PbUO$_4$ (Pbcm)
functional: DFT (r2SCAN)
total magnetic moment: 0.00 μB per formula unit

Pb$_3$Cd$_2$O$_8$ (P4$_3$32)
functional: DFT (r2SCAN)
magnetic moment: 0.00 μB/formula unit